First-principles data

According to r2SCAN + spin-orbit coupling, rhombohedral KGdTe2 (#166) has a m_orb(Gd) for M ∥ [124] of 0.021 μ_B and a μ_orb of Gd (spins ∥ a) of 0.019 μ_B.

At the r2SCAN + spin-orbit coupling level, monoclinic RbMnTiCl6 (#15) shows a mL(Ti) with the spin axis along [1 0 0.20] of -0.010 μ_B and a mL(Ti) with the spin axis along [−0.96 0 1] of -0.016 μ_B.

According to r2SCAN + spin-orbit coupling, orthorhombic SrCoZn (#74) has a Sr orbital moment for magnetization along the b axis of 0.000 μ_B and a Co orbital moment for magnetization along the b axis of 0.090 μ_B.

According to r2SCAN + spin-orbit coupling, hexagonal Zr2Fe3Sn (#194) has an orbital magnetic moment of tin with spins along c of 0.003 μ_B and a μ_orb of Sn (spins ∥ a) of 0.003 μ_B.

According to r2SCAN + spin-orbit coupling, cubic Ni8RhSe8 (#225) has a μ_orb of Ni (spins ∥ a) of 0.015 μ_B and a μ_orb of Rh (spins ∥ a) of -0.004 μ_B.

According to r2SCAN + spin-orbit coupling, monoclinic CrNiRu3 (#11) has a Cr orbital moment for magnetization along the b axis of -0.003 μ_B.

At the r2SCAN + spin-orbit coupling level, cubic V6SnSi (#200) shows a μ_orb of V (spins ∥ a) of -0.003 μ_B.

At the r2SCAN + spin-orbit coupling level, V2NiGa (Immm) shows an orbital magnetic moment of vanadium with spins along c of -0.014 μ_B and a μ_orb of V (spins ∥ a) of -0.012 μ_B.

At the r2SCAN + spin-orbit coupling level, orthorhombic manganese tetrathiomolybdate (MnMoS4) (#35) shows a μ_orb of Mn (spins ∥ a) of -0.003 μ_B, a μ_orb of Mo (spins ∥ a) of -0.010 μ_B, an orbital magnetic moment of manganese with spins along c of -0.007 μ_B and an orbital magnetic moment of molybdenum with spins along c of -0.006 μ_B.

At the r2SCAN + spin-orbit coupling level, ZrMnCu4 (F-43m) shows a μ_orb of Zr (spins ∥ a) of -0.006 μ_B, a μ_orb of Mn (spins ∥ a) of 0.002 μ_B and a μ_orb of Cu (spins ∥ a) of 0.004 μ_B.

According to r2SCAN + spin-orbit coupling, cubic CoRhCuGe (#216) has a m_orb(Co) for M ∥ [1 −1 1] of 0.049 μ_B, a m_orb(Rh) for M ∥ [1 −1 1] of -0.011 μ_B, a m_orb(Co) for M ∥ [110] of 0.046 μ_B and a m_orb(Rh) for M ∥ [110] of 0.007 μ_B.

At the r2SCAN + spin-orbit coupling level, cubic TiFe4Pt (#216) shows a μ_orb of Ti (spins ∥ a) of -0.050 μ_B, a μ_orb of Fe (spins ∥ a) of 0.061 μ_B and a μ_orb of Pt (spins ∥ a) of 0.122 μ_B.

According to r2SCAN + spin-orbit coupling, cubic Nb6FeAl (#200) has a μ_orb of Fe (spins ∥ a) of 0.048 μ_B.

At the r2SCAN + spin-orbit coupling level, Ti2Co2Pt (P4/mbm) shows a μ_orb of Co (spins ∥ a) of 0.035 μ_B.

According to r2SCAN + spin-orbit coupling, tetragonal V2Pt9Ag (#123) has an orbital magnetic moment of vanadium with spins along c of 0.063 μ_B and a μ_orb of V (spins ∥ a) of 0.053 μ_B.

According to r2SCAN + spin-orbit coupling, tetragonal MgCoRh2N (#123) has an orbital magnetic moment of cobalt with spins along c of 0.080 μ_B and an orbital magnetic moment of nitrogen with spins along c of -0.002 μ_B.

At the r2SCAN + spin-orbit coupling level, Pd9PtAu2 (P4/mmm) shows an orbital magnetic moment of gold with spins along c of 0.025 μ_B and a μ_orb of Au (spins ∥ a) of 0.025 μ_B.

According to r2SCAN + spin-orbit coupling, orthorhombic MoCrNiRh (#47) has a μ_orb of Ni (spins ∥ a) of 0.024 μ_B and a μ_orb of Rh (spins ∥ a) of 0.002 μ_B.

According to r2SCAN + spin-orbit coupling, rhombohedral CrTiS3 (#148) has an orbital magnetic moment of titanium with spins along c of -0.014 μ_B and a μ_orb of Ti (spins ∥ a) of -0.009 μ_B.

At the r2SCAN + spin-orbit coupling level, tetragonal MnPt4Cu3 (#139) shows a μ_orb of Pt (spins ∥ a) of -0.004 μ_B.

According to r2SCAN + spin-orbit coupling, orthorhombic ScHfNi10 (#47) has a μ_orb of Sc (spins ∥ a) of 0.000 μ_B, a μ_orb of Hf (spins ∥ a) of -0.004 μ_B and a Sc orbital moment for magnetization along the b axis of -0.003 μ_B.

At the r2SCAN + spin-orbit coupling level, tetragonal VNiAu (#107) shows an orbital magnetic moment of vanadium with spins along c of 0.021 μ_B.

According to r2SCAN + spin-orbit coupling, tetragonal CaFe2Ga2C (#123) has an orbital magnetic moment of iron with spins along c of 0.027 μ_B.

At the r2SCAN + spin-orbit coupling level, orthorhombic Ti4FeRu (#38) shows a Ru orbital moment for magnetization along the b axis of 0.003 μ_B and an orbital magnetic moment of ruthenium with spins along c of 0.003 μ_B.